Computed values

## CrMnIrGe (F-43m)
r²SCAN results
R at λ = 450 nm: 47 %
R at λ = 550 nm: 46 %
R at λ = 633 nm: 47 %
R at λ = 650 nm: 48 %

## orthorhombic Ba3Sr2Pd (Immm)
r²SCAN results
stiffness coefficient c11: 23.3 GPa
stiffness coefficient c12: 8.7 GPa
stiffness coefficient c13: 3.5 GPa
stiffness coefficient c22: 24.9 GPa
stiffness coefficient c23: 8.3 GPa
stiffness coefficient c33: 23.0 GPa

## Fe4ZnN (C2/c)
r²SCAN results
absolute value of eQV_zz/h at the nitrogen nucleus: 0.659 MHz
frequency of the uppermost N NQR line: 0.575 MHz

## orthorhombic Cs3RbBr3I (Amm2)
PBEsol results
direction-averaged optical dielectric constant: 2.709
zero-frequency electronic refractive index (directional average): 1.646

## tetragonal Y2PdPt3Si4 (P-4m2)
r²SCAN results
DOS at EF with SOC: 0.43 per eV per atom

## YScSe3 (Pnma), temperature: 300
Boltzmann equation in the hybrid HSE06 results
orientation-averaged phonon thermal conductivity at 300 K calculated with the HSE06 hybrid functional: 1.5 W/m·K
HSE06-BTE phonon thermal conductivity at 300 K, minimised over all directions: 1.24 W/m·K
max-to-min anisotropy ratio of the phonon thermal conductivity at 300 K from HSE06 BTE calculations: 1.35
average phonon linewidth-to-frequency ratio at 300 K from the Boltzmann transport equation with HSE06: 2.70 %
relative coherence contribution to the lattice thermal conductivity at 300 K (BTE, HSE06): 20.00 %

## triclinic C24H32CuN4O6 (P-1)
r²SCAN+rVV10 results
bulk modulus divided by modulus of rigidity: 2.67
compressional wave velocity: 3.95 km/s
speed of sound (transverse waves): 1.98 km/s
Debye-averaged speed of sound: 2.22 km/s
characteristic Debye temperature Θ: 320 K
minimum lattice contribution to the thermal conductivity: 1.0 W/m·K

## Mg4Pd2InAl (P-6m2)
r²SCAN results
spectral position of the reflectivity minimum: 460 nm
reflectance at the dip: 50 %

## cubic Gd4CoCd (F-43m)
r²SCAN results
remark: metallic, and in good metals electrons carry most of the heat
bulk modulus divided by modulus of rigidity: 2.09
compressional wave velocity: 3.11 km/s
speed of sound (transverse waves): 1.68 km/s
Debye-averaged speed of sound: 1.88 km/s
characteristic Debye temperature Θ: 188 K
minimum lattice contribution to the thermal conductivity: 0.41 W/m·K

## 1T-hafnium disulphide
r²SCAN+rVV10 results
calculated max. energy gap near EF: 1.329 eV
calculated electronic gap between occupied and empty levels: 1.329 eV
experiment: band gap 2.0 eV (indirect)

## tetragonal Ag3Hg2In3Se8 (P-4)
r²SCAN results
average volume per atom: 28.4 Å^3/atom

## cubic aluminum trifluoride (210)
r²SCAN results
surface energy: 1.00 J m⁻²

## tetragonal SrAgGaSn2 (I-4m2)
r²SCAN results
volume-normalized absorption cross section of a small nanosphere in water (400–700 nm): 13 μm²/μm³
volume-normalized absorption cross section of a small nanosphere in water (700–1350 nm): 5.4 μm²/μm³

## C18H20 (P21/c)
r²SCAN+rVV10 results
energy above the convex hull: 102 meV per atom
cohesion energy: 4.95 eV atom⁻¹
mass per unit volume: 1.26 g/cc

## triclinic Au(SeO3)Cl (P-1)
r²SCAN+rVV10 results
bulk modulus divided by modulus of rigidity: 2.41
compressional wave velocity: 2.69 km/s
speed of sound (transverse waves): 1.39 km/s
Debye-averaged speed of sound: 1.56 km/s
characteristic Debye temperature Θ: 179 K
minimum lattice contribution to the thermal conductivity: 0.45 W/m·K

## CrRu3Ga2 (P4/mmm)
r²SCAN results
plasma frequency ωp: 4.80 eV
rms Fermi velocity ⟨v_F²⟩^(1/2): 4.52 ×10⁵ m/s
product of resistivity and mean free path: 11.3 ×10⁻¹⁶ Ω m²
lowest plasma frequency ωp: 3.77 eV
maximum Drude plasma frequency: 5.24 eV
ρλ product along the best axis: 9.55 ×10⁻¹⁶ Ω m²